First-principles data

Formula & Symmetry & Method & Remark & Result \\
\hline
ZrMnNi$_6$ & P4/mmm, #123 & DFT (PBEsol) & - & cell volume V (Z = 1) 93.77 Å³ \\
HfTiIr$_2$Co$_2$Ga$_2$ & P$\bar{4}$m2, #115 & r2SCAN meta-GGA & - & cell volume V 113.4 Å³; number of formula units Z 1; volume per atom 14.18 Å³ \\
HfNbC2 & P4/nmm & r2SCAN meta-GGA & - & cell volume V 94.72 Å³; number of formula units Z 2 \\
MgGe$_2$Se$_2$ & P$\bar{3}$m1, #164 & r2SCAN+rVV10 & - & cell volume V (Z = 1) 117.4 Å³ \\
tetragonal BaNi$_2$As$_2$ & - & PET-OMat-S (machine-learned potential) & - & cell volume V (10 atoms) 203.2 Å³ \\
Rh$_3$Ni$_5$ & Cmmm, #65 & r2SCAN meta-GGA & doubtful & cell volume V 192.5 Å³; number of atoms in the cell 16; volume per atom 12.03 Å³ \\
CuAu$_2$Ga$_2$ & Cmc2$_1$, #36 & r2SCAN meta-GGA & - & cell volume V (20 atoms) 321.2 Å³ \\
TaVTe & P4/nmm & DFT (PBE) & - & cell volume V (Z = 2) 126.3 Å³; volume per atom 21.05 Å³ \\
CrF$_3$ & R$\bar{3}$c, #167 & DFT (PBE) & - & cell volume V (hexagonal axes, Z = 6) 294.4 Å³ \\
Zn$_2$WO$_4$(SeO$_3$) & P2$_1$, #4 & HSE06 hybrid DFT & - & cell volume V (22 atoms) 320.3 Å³ \\
Ta$_2$CuPtAl$_4$ & Cmmm, #65 & EAM (force field) & doubtful: it relaxed to a cell whose proportions differ from the given one's by over 8% & cell volume V 257.0 Å³; number of atoms in the cell 16 \\
B$_2$O$_3$ & Fdd2, #43 & r2SCAN meta-GGA & - & cell volume V 429.6 Å³; number of formula units Z 8 \\
Mn$_2$C & I4/mcm, #140 & HSE06 hybrid DFT & doubtful: it relaxed to a cell whose proportions differ from the given one's by over 8% & cell volume V (Z = 4) 131.7 Å³ \\
Sr$_3$In$_2$As$_4$ & C2/m, #12 & HSE06 hybrid DFT & - & cell volume V (Z = 2) 556.9 Å³; volume per atom 30.94 Å³ \\
La$_{11}$Mn$_3$C$_{18}$ & R$\bar{3}$, #148 & r2SCAN meta-GGA & - & cell volume V (hexagonal axes) 3206 Å³; number of atoms in the cell 192 \\
LiAuC2 & P-6m2 & r2SCAN meta-GGA & - & cell volume V (Z = 1) 64.56 Å³; volume per atom 16.14 Å³ \\
Ca2ZnWO6 & I4/m & r2SCAN meta-GGA & - & cell volume V (20 atoms) 236.0 Å³ \\
TmPt$_3$ & Pm$\bar{3}$m, #221 & r2SCAN meta-GGA & - & cell volume V (Z = 1) 66.72 Å³ \\
Pt2InSb & Pmmn & r2SCAN meta-GGA & - & cell volume V (Z = 2) 163.4 Å³ \\
Si$_4$P$_3$H$_7$ & P31m, #157 & r2SCAN meta-GGA & - & cell volume V 315.7 Å³; number of atoms in the cell 14 \\
Au$_3$Cu$_5$ & Cmmm, #65 & DFT-LDA & - & cell volume V (Z = 2) 211.2 Å³; volume per atom 13.20 Å³ \\
NH4ZnBr3 & P1 & r2SCAN+rVV10 & - & cell volume V (Z = 4) 697.3 Å³; volume per atom 19.37 Å³ \\
CuV$_2$O$_6$ & P$\bar{1}$, #2 & r2SCAN+U & - & cell volume V (9 atoms) 110.6 Å³ \\
MgZn$_4$Se$_2$Te$_3$ & I$\bar{4}$m2, #119 & r2SCAN meta-GGA & - & cell volume V 538.3 Å³; number of formula units Z 2 \\
La2FeSiO6 & P4/mmm & MACE-MPA-0 (machine-learned potential) & - & cell volume V (10 atoms) 115.7 Å³; volume per atom 11.57 Å³ \\
ScMg$_3$AlO$_6$ & R3m, #160 & r2SCAN meta-GGA & - & cell volume V (hexagonal axes) 367.7 Å³; number of atoms in the cell 33 \\
RhZn3 & I4/mmm & r2SCAN meta-GGA & - & cell volume V (16 atoms) 214.9 Å³ \\
scotlandite (PbSO$_3$) & - & DFT (PBEsol) & - & cell volume V 144.5 Å³; number of formula units Z 2 \\
Sc$_2$SnSe$_4$ & Pnma, #62 & r2SCAN+rVV10 & - & cell volume V (28 atoms) 677.9 Å³; volume per atom 24.21 Å³ \\
LiNdTiO4 & P4/nmm & HSE06 hybrid DFT & - & cell volume V 166.5 Å³; number of atoms in the cell 14 \\
21R-SiC & - & Tersoff (force field) & - & cell volume V (hexagonal axes) 411.5 Å³; number of atoms in the cell 42; volume per atom 9.798 Å³ \\
RaSrI4 & P212121 & HSEsol & - & cell volume V 1070 Å³; number of formula units Z 4 \\